Calculated properties

[r²SCAN+U] NiBa3Ge2O8 (P-3m1, No. 164): bulk modulus K = 98 GPa
[PET-OMat-S (machine-learned potential)] Nb2MoIrO8 (Imm2): bulk modulus K = 203 GPa
[PET-OMat-S (machine-learned potential)] Zr-Ti-Al compound ZrTiAl6 (P-6m2, No. 187): bulk modulus K = 97 GPa
[r²SCAN] Sc2Nb3Ge4 (Pnma): bulk modulus K = 145 GPa
[r²SCAN+rVV10] platinum lead selenide (Pt3Pb2Se2) (Cmcm, No. 63): bulk modulus K = 71 GPa
[r²SCAN+U] potassium sodium chromium oxide (K2NaCrO4) (I-4, No. 82): bulk modulus K = 41 GPa
[r²SCAN] Mo-Rh-Zn compound Mo2Rh9Zn (P4/mmm, No. 123): bulk modulus K = 264 GPa
[HSE] Nb-Co-Ir compound Nb4Co3Ir (I4/mmm, No. 139): bulk modulus K = 239 GPa
[GGA-PBEsol] Li5Br4F (R-3m, No. 166) (remark: doubtful: the cell is unstable against strain in DFT): bulk modulus K = 33 GPa
[r²SCAN] Rh2SnSb (Pmc21): bulk modulus K = 145 GPa
[r²SCAN+rVV10] niobium gallium carbide MAX phase (P63/mmc, No. 194): bulk modulus K = 193 GPa
[r²SCAN] Ba-Mg-Au-Ga compound BaMgAu2Ga2 (P-3m1, No. 164): bulk modulus K = 66 GPa
[PET-OMat-S (machine-learned potential)] SnIn2Br2I2 (C2/m, No. 12): bulk modulus K = 11 GPa
[r²SCAN+U] gallium chromium fluoride (GaCrF6) (R-3, No. 148): bulk modulus K = 43 GPa
[GGA-PBEsol] Cr-Sn compound CrSn2 (P6222, No. 180) (remark: not the ground state): bulk modulus K = 65 GPa
[r²SCAN] lanthanum nickel aluminum silicide (La2Ni3AlSi4) (P-4m2, No. 115): bulk modulus K = 123 GPa
[r²SCAN+U] CrSi4O10 (P-1): bulk modulus K = 41 GPa
[r²SCAN] TlHo5Te4 (I4/m): bulk modulus K = 64 GPa
[SevenNet-0 (machine-learned potential)] La2NiCuGe4 (Amm2): bulk modulus K = 92 GPa
[SevenNet-l3i5 (machine-learned potential)] ScRbSSe (R3m, No. 160): bulk modulus K = 43 GPa
[r²SCAN+rVV10] KGa2Te6Cl9 (P1): bulk modulus K = 9 GPa
[r²SCAN+rVV10] C10H14CdN8O2 (P-1, No. 2): bulk modulus K = 14 GPa
[r²SCAN] Rh-Pd-In compound Rh4PdIn5 (P4/mmm, No. 123): bulk modulus K = 163 GPa
[r²SCAN] Hf-Zr-Zn-Bi compound Hf3Zr3ZnBi2 (P-62m, No. 189): bulk modulus K = 112 GPa